Simulation summary

We ran r²SCAN + SOC on holes in silver tetrafluoroborate (Pnma) (remark: The holes are so heavy that they may hop rather than move in bands, which the calculation assumes) and found that its Seebeck coefficient at 600 K (doping 1e+18 per cm³) is 882 μV/K, its Seebeck coefficient at 600 K (doping 1e+19 per cm³) is 683 μV/K, its Seebeck coefficient at 600 K (doping 1e+20 per cm³) is 485 μV/K and its Seebeck coefficient at 600 K (doping 1e+21 per cm³) is 286 μV/K.
We ran r²SCAN + SOC on electrons in NaGe₃P₃ (Pmc2₁) and found that its Seebeck coefficient at 600 K (doping 1e+18 per cm³) is -477 μV/K, its Seebeck coefficient at 600 K (doping 1e+19 per cm³) is -284 μV/K, its Seebeck coefficient at 600 K (doping 1e+20 per cm³) is -136 μV/K and its Seebeck coefficient at 600 K (doping 1e+21 per cm³) is -111 μV/K.
We ran r²SCAN + SOC on electrons in BaSrMgBi₂ (Cmc2₁) (remark: The undoped crystal's own electrons and holes change the coefficient by 10 μV/K or more up to 10¹⁹ per cm³ at 600 K and up to 10¹⁹ at 900 K, and the second set's often at heavier doping and lower temperature too. Those values hang on the gap, and on giving electrons and holes the same relaxation time. r2SCAN usually makes a gap too narrow. HSE06 gives these bands a gap of 0.32 eV) and found that its Seebeck coefficient at 600 K (doping 1e+18 per cm³) is -162 μV/K, its Seebeck coefficient at 600 K (doping 1e+19 per cm³) is -263 μV/K and its Seebeck coefficient at 600 K (doping 1e+20 per cm³) is -110 μV/K.
When electrons in half-Heusler TbNiSb is calculated with hybrid DFT (HSE06), the Seebeck coefficient at 600 K (doping 1e+18 per cm³) is -134 μV/K, the Seebeck coefficient at 600 K (doping 1e+19 per cm³) is -438 μV/K, the Seebeck coefficient at 600 K (doping 1e+20 per cm³) is -264 μV/K and the Seebeck coefficient at 600 K (doping 1e+21 per cm³) is -91 μV/K.
When electrons in Ba₂Mg₂P₃ (C2/m) is calculated with HSE06 + SOC, the Seebeck coefficient at 600 K (doping 1e+18 per cm³) is -595 μV/K, the Seebeck coefficient at 600 K (doping 1e+19 per cm³) is -397 μV/K, the Seebeck coefficient at 600 K (doping 1e+20 per cm³) is -200 μV/K and the Seebeck coefficient at 600 K (doping 1e+21 per cm³) is -36 μV/K.
When holes in ZnInGaSe₂S₂ (P1) is calculated with HSE06 + SOC, the Seebeck coefficient at 600 K (doping 1e+18 per cm³) is 665 μV/K, the Seebeck coefficient at 600 K (doping 1e+19 per cm³) is 468 μV/K, the Seebeck coefficient at 600 K (doping 1e+20 per cm³) is 278 μV/K and the Seebeck coefficient at 600 K (doping 1e+21 per cm³) is 124 μV/K.
We ran r²SCAN + SOC on holes in Ag₂HgSI₂ (Cmc2₁) and found that its Seebeck coefficient at 600 K (doping 1e+18 per cm³) is 674 μV/K, its Seebeck coefficient at 600 K (doping 1e+19 per cm³) is 476 μV/K, its Seebeck coefficient at 600 K (doping 1e+20 per cm³) is 283 μV/K and its Seebeck coefficient at 600 K (doping 1e+21 per cm³) is 120 μV/K.
When electrons in Na3LiP2O7 (C2221) is calculated with r²SCAN + SOC, the Seebeck coefficient at 600 K (doping 1e+18 per cm³) is -498 μV/K, the Seebeck coefficient at 600 K (doping 1e+19 per cm³) is -302 μV/K and the Seebeck coefficient at 600 K (doping 1e+20 per cm³) is -128 μV/K.
When holes in Ba₃SeS₂ (P-3m1) is calculated with HSE06 + SOC, the Seebeck coefficient at 600 K (doping 1e+18 per cm³) is 679 μV/K, the Seebeck coefficient at 600 K (doping 1e+19 per cm³) is 482 μV/K, the Seebeck coefficient at 600 K (doping 1e+20 per cm³) is 293 μV/K and the Seebeck coefficient at 600 K (doping 1e+21 per cm³) is 141 μV/K.
When holes in KNbS₂ (P6₃/mmc) is calculated with HSE06 + SOC, the Seebeck coefficient at 600 K (doping 1e+18 per cm³) is 509 μV/K, the Seebeck coefficient at 600 K (doping 1e+19 per cm³) is 314 μV/K, the Seebeck coefficient at 600 K (doping 1e+20 per cm³) is 149 μV/K and the Seebeck coefficient at 600 K (doping 1e+21 per cm³) is 79 μV/K.
We ran HSE06 + SOC on holes in tetragonal Ruddlesden-Popper Sr₃Hf₂O₇ and found that its Seebeck coefficient at 600 K (doping 1e+18 per cm³) is 743 μV/K, its Seebeck coefficient at 600 K (doping 1e+19 per cm³) is 545 μV/K, its Seebeck coefficient at 600 K (doping 1e+20 per cm³) is 350 μV/K and its Seebeck coefficient at 600 K (doping 1e+21 per cm³) is 180 μV/K.
When holes in KCa₄(BO₃)₃ (Ama2) is calculated with r²SCAN + SOC (remark: The holes are so heavy that they may hop rather than move in bands, which the calculation assumes), the Seebeck coefficient at 600 K (doping 1e+18 per cm³) is 740 μV/K, the Seebeck coefficient at 600 K (doping 1e+19 per cm³) is 542 μV/K, the Seebeck coefficient at 600 K (doping 1e+20 per cm³) is 344 μV/K and the Seebeck coefficient at 600 K (doping 1e+21 per cm³) is 144 μV/K.
We ran HSE06 + SOC on holes in LaP₇ (P2₁/c) and found that its Seebeck coefficient at 600 K (doping 1e+18 per cm³) is 703 μV/K, its Seebeck coefficient at 600 K (doping 1e+19 per cm³) is 505 μV/K, its Seebeck coefficient at 600 K (doping 1e+20 per cm³) is 308 μV/K and its Seebeck coefficient at 600 K (doping 1e+21 per cm³) is 120 μV/K.
We ran HSE06 + SOC on electrons in potassium tetrabromozincate (P2₁/m) and found that its Seebeck coefficient at 600 K (doping 1e+18 per cm³) is -457 μV/K, its Seebeck coefficient at 600 K (doping 1e+19 per cm³) is -263 μV/K and its Seebeck coefficient at 600 K (doping 1e+20 per cm³) is -100 μV/K.
When holes in silicon pyrophosphate (P2₁/c) is calculated with r²SCAN + SOC, the Seebeck coefficient at 600 K (doping 1e+18 per cm³) is 730 μV/K, the Seebeck coefficient at 600 K (doping 1e+19 per cm³) is 532 μV/K, the Seebeck coefficient at 600 K (doping 1e+20 per cm³) is 335 μV/K and the Seebeck coefficient at 600 K (doping 1e+21 per cm³) is 149 μV/K.
We ran r²SCAN + SOC on electrons in YCuSnS₃ (P2₁/m) and found that its Seebeck coefficient at 600 K (doping 1e+18 per cm³) is -634 μV/K, its Seebeck coefficient at 600 K (doping 1e+19 per cm³) is -436 μV/K, its Seebeck coefficient at 600 K (doping 1e+20 per cm³) is -246 μV/K and its Seebeck coefficient at 600 K (doping 1e+21 per cm³) is -86 μV/K.
When electrons in K2Se2 (P-62m) is calculated with HSE06 + SOC, the Seebeck coefficient at 600 K (doping 1e+18 per cm³) is -610 μV/K, the Seebeck coefficient at 600 K (doping 1e+19 per cm³) is -414 μV/K, the Seebeck coefficient at 600 K (doping 1e+20 per cm³) is -232 μV/K and the Seebeck coefficient at 600 K (doping 1e+21 per cm³) is -99 μV/K.
We ran HSE06 + SOC on holes in Ca₅Si₂N₆ (C2/m) and found that its Seebeck coefficient at 600 K (doping 1e+18 per cm³) is 706 μV/K, its Seebeck coefficient at 600 K (doping 1e+19 per cm³) is 508 μV/K, its Seebeck coefficient at 600 K (doping 1e+20 per cm³) is 311 μV/K and its Seebeck coefficient at 600 K (doping 1e+21 per cm³) is 127 μV/K.
When electrons in CsAuF4 (Immm) is calculated with r²SCAN + SOC, the Seebeck coefficient at 600 K (doping 1e+18 per cm³) is -771 μV/K, the Seebeck coefficient at 600 K (doping 1e+19 per cm³) is -572 μV/K, the Seebeck coefficient at 600 K (doping 1e+20 per cm³) is -374 μV/K and the Seebeck coefficient at 600 K (doping 1e+21 per cm³) is -171 μV/K.
When electrons in zinc cyanamide (I-42d) is calculated with HSE06 + SOC, the Seebeck coefficient at 600 K (doping 1e+18 per cm³) is -552 μV/K, the Seebeck coefficient at 600 K (doping 1e+19 per cm³) is -355 μV/K, the Seebeck coefficient at 600 K (doping 1e+20 per cm³) is -170 μV/K and the Seebeck coefficient at 600 K (doping 1e+21 per cm³) is -53 μV/K.
When holes in InSbS (C2/m) is calculated with HSE06 + SOC, the Seebeck coefficient at 600 K (doping 1e+18 per cm³) is 564 μV/K, the Seebeck coefficient at 600 K (doping 1e+19 per cm³) is 367 μV/K, the Seebeck coefficient at 600 K (doping 1e+20 per cm³) is 181 μV/K and the Seebeck coefficient at 600 K (doping 1e+21 per cm³) is 59 μV/K.
We ran r²SCAN + SOC on electrons in C₂H₈Li₂N₁₀O₃ (P-1) (remark: The electrons are so heavy that they may hop rather than move in bands, which the calculation assumes) and found that its Seebeck coefficient at 600 K (doping 1e+18 per cm³) is -718 μV/K, its Seebeck coefficient at 600 K (doping 1e+19 per cm³) is -520 μV/K, its Seebeck coefficient at 600 K (doping 1e+20 per cm³) is -320 μV/K and its Seebeck coefficient at 600 K (doping 1e+21 per cm³) is -112 μV/K.
When holes in Cd₂ZnSe₃ (Imm2) is calculated with r²SCAN + SOC, the Seebeck coefficient at 600 K (doping 1e+18 per cm³) is 605 μV/K, the Seebeck coefficient at 600 K (doping 1e+19 per cm³) is 409 μV/K, the Seebeck coefficient at 600 K (doping 1e+20 per cm³) is 225 μV/K and the Seebeck coefficient at 600 K (doping 1e+21 per cm³) is 95 μV/K.
When electrons in MgGa₂TeO₆ (C2/c) is calculated with r²SCAN + SOC, the Seebeck coefficient at 600 K (doping 1e+18 per cm³) is -624 μV/K, the Seebeck coefficient at 600 K (doping 1e+19 per cm³) is -426 μV/K, the Seebeck coefficient at 600 K (doping 1e+20 per cm³) is -232 μV/K and the Seebeck coefficient at 600 K (doping 1e+21 per cm³) is -73 μV/K.